First-principles data

According to r²SCAN+rVV10, Sn3TeSeS in P21/m has a gap slope with pressure of -123 meV/GPa, a calculated gap slope with log volume of 3.36 eV, a calculated least direct gap slope with log volume of 0.76 eV and a hydrostatic bulk modulus of 27.4 GPa. At the DFT (r2SCAN) level, tetragonal Ni4BaAs3 in P4/mmm, #123 shows a shear modulus of 34.7 GPa, a Young's modulus of 92.5 GPa, a Poisson ratio of 0.33, a density of 7.10 g/cm³, a hydrostatic bulk modulus of 92.9 GPa and a universal anisotropy index of 0.51.